{"compound": "cubic Ti2TcIr", "space_group": "Fm-3m, no. 225", "method": "r2SCAN+rVV10", "cell volume V [Å³]": 233.3, "number of atoms in the cell": 16, "volume per atom [Å³]": 14.58}
{"compound": "hexagonal Hf4Zr3N", "space_group": "P6322, no. 182", "method": "r²SCAN", "volume of the conventional unit cell [Å³]": 973.9, "number of formula units Z": 6, "volume per atom [Å³]": 20.29}
{"compound": "tetragonal Bi2Zn5S8", "space_group": "P-4m2, no. 115", "method": "r2SCAN+rVV10", "unit cell volume [Å³]": 330.0, "number of formula units Z": 1, "volume per atom [Å³]": 22.00}
{"compound": "rhombohedral SnZn4SeTe4", "space_group": "R3m, no. 160", "method": "GGA-PBEsol", "unit cell volume (hexagonal axes) [Å³]": 752.9, "number of atoms in the cell": 30, "volume per atom [Å³]": 25.10}
{"compound": "ilmenite-type ZnSiO3", "method": "SCAN+rVV10", "unit cell volume (hexagonal axes, 30 atoms) [Å³]": 267.0}
{"compound": "Ti3Se", "space_group": "I-4", "method": "SevenNet-l3i5 (machine-learned potential)", "conventional cell volume [Å³]": 525.2, "number of formula units Z": 8, "volume per atom [Å³]": 16.41}
{"compound": "monoclinic TaCl4", "space_group": "C2/m, no. 12", "method": "r²SCAN", "unit cell volume [Å³]": 525.4, "number of formula units Z": 4}
{"compound": "LiOsPb2O6", "space_group": "Fm-3m", "method": "r²SCAN", "volume of the unit cell [Å³]": 491.2, "number of atoms in the cell": 40}
{"compound": "ZrRhPt", "space_group": "P63/mmc", "method": "revTPSS", "volume of the unit cell (Z = 2) [Å³]": 97.74}
{"compound": "tetragonal RhNi3Al4", "space_group": "P4/mmm, no. 123", "method": "GGA-PBEsol", "cell volume [Å³]": 96.84, "number of atoms in the cell": 8, "volume per atom [Å³]": 12.11}
{"compound": "Mg2HfTiO6", "space_group": "R3", "method": "GGA-PBE", "cell volume (hexagonal axes) [Å³]": 334.2, "number of atoms in the cell": 30}
{"compound": "trigonal Ti2S2TeSe", "space_group": "P3m1, no. 156", "method": "PBE+D3(BJ)", "volume of the unit cell [Å³]": 246.6, "number of formula units Z": 2}
{"compound": "tetragonal CaYCo4B4", "space_group": "P4/mmm, no. 123", "method": "r²SCAN", "unit cell volume [Å³]": 120.6, "number of formula units Z": 1, "volume per atom [Å³]": 12.06}
{"compound": "monoclinic Ti2TaCu3", "space_group": "P2/m, no. 10", "method": "GGA-PBEsol", "unit cell volume [Å³]": 83.86, "number of atoms in the cell": 6}
{"compound": "tetragonal CuIn2PSe2", "space_group": "I-4m2, no. 119", "method": "r²SCAN", "unit cell volume [Å³]": 299.8, "number of formula units Z": 2, "volume per atom [Å³]": 24.98}
{"compound": "monoclinic Ta2PdSe6", "space_group": "C2/m, no. 12", "method": "rev-vdW-DF2", "unit-cell volume [Å³]": 399.4, "number of atoms in the cell": 18}
{"compound": "antiperovskite Mn3CuN", "method": "GGA-PBE", "unit cell volume [Å³]": 56.30, "number of formula units Z": 1, "volume per atom [Å³]": 11.26}
{"compound": "MgBe2S3", "space_group": "P3m1", "method": "HSE", "unit cell volume [Å³]": 101.3, "number of formula units Z": 1}
{"compound": "monoclinic Cs2CaCe2Se6", "space_group": "C2/m, no. 12", "method": "r2SCAN+rVV10", "volume of the unit cell (Z = 2) [Å³]": 785.8, "volume per atom [Å³]": 35.72}
{"compound": "orthorhombic FeCoPdNi", "space_group": "Pmmm, no. 47", "method": "PET-OMat-S (machine-learned potential)", "unit cell volume [Å³]": 49.20, "number of formula units Z": 1}
{"compound": "tetragonal Ga2NP", "space_group": "P4/mmm, no. 123", "method": "GGA-PBEsol", "conventional cell volume (Z = 1) [Å³]": 53.02, "volume per atom [Å³]": 13.26}
{"compound": "cubic BaMoSe3", "space_group": "Pm-3m, no. 221", "method": "AM05", "volume of the conventional unit cell (5 atoms) [Å³]": 124.0, "volume per atom [Å³]": 24.81}
{"compound": "tetragonal LaScO2Te", "space_group": "I4mm, no. 107", "method": "DFT-LDA", "volume of the conventional unit cell (Z = 2) [Å³]": 181.6}
{"compound": "orthorhombic TiFeH2", "space_group": "Pmma, no. 51", "method": "GGA-PBE", "cell volume (Z = 2) [Å³]": 62.36}